Simulation summary

We ran HSE06 on AcKO3Pt (C2/m, No. 12) and found that its theoretical direct gap Eg^dir is 2.77 eV, its theoretical Eg (with SOC) is 2.16 eV and its theoretical lowest direct bandgap including spin-orbit interaction is 2.76 eV.